## MgAg₂Cd (space group Fm3̄m, cubic)
rSCAN results
calculated electronic band gap: 0.00 eV

## Na₂CuAs (space group P6₃/mmc, hexagonal)
DFT-HSE06 results
calculated minimum direct band gap: 0.22 eV

## Sn(TeO3)2 (space group P-3)
DFT-PBE results
formation enthalpy: -1.10 eV/atom

## InAsNi₂O₆ (space group R3, rhombohedral)
DFT-PBEsol results
remark: doubtful: the gap is so narrow that the bands may be inverted
directionally averaged hole effective mass (harmonic mean): 2.617 m0

## TiWMoAl (space group F4̄3m, cubic)
EAM (force field) results
atomic volume: 17.0 Å³ per atom

## LiCuFe2S4 (space group Fmm2)
DFT-r2SCAN results
maximum local magnetic moment: 3.38 μB
saturation magnetisation μ_0M_s: 0.00 T
energy of the lowest non-ferromagnetic order relative to the ferromagnetic state: -431 meV per magnetic atom

## HfZr₃N₄ (space group P4/mmm, tetragonal)
DFT-PBEsol results
resistivity ρ at 300 K: 11.9 μΩ·cm

## La₂Pd₂In (space group P4/mbm, tetragonal)
DFT-PBE results
theoretical density: 7.97 g cm⁻³
E_hull (compound itself excluded from the hull): -25 meV/atom
energy of cohesion: 4.48 eV/atom
DOS at the Fermi level: 0.66 per eV per atom

## hexagonal Y₂O₂S
rev-vdW-DF2 results
net spin moment: 0.00 Bohr magnetons per atom

## RaBa₂WO₆ (space group I4/m, tetragonal)
DFT-HSE06 results
calculated minimum direct band gap: 4.28 eV
theoretical density: 7.50 g cm⁻³

## CuCrF₆ (space group P1̄, triclinic)
r2SCAN+U results
formation enthalpy: -2.35 eV/atom

## Rb₅AgSe₃ (space group P6₃/mmc, hexagonal)
DFT-r2SCAN results
atomic volume: 43.8 Å³ per atom

## InAl2As3 (space group I-4m2)
DFT-PBEsol results
electron effective mass: 0.07 m0

## Pb2ZnSTe2 (space group P-3m1)
DFT-PBEsol results
compression modulus: 55 GPa

## K₂ZnPo₂ (space group Ibam, orthorhombic)
DFT-HSE06 results
calculated minimum direct band gap: 2.04 eV

## rutile (TiO₂), (110) facet, 9.7 Å thin film
SevenNet-0+D3(BJ) (machine-learned potential) results
specific surface energy: 1.06 J/m2
experiment: TiO2 (rutile, P42/mnm): mean surface energy = 2.2 J/m² (anhydrous surface)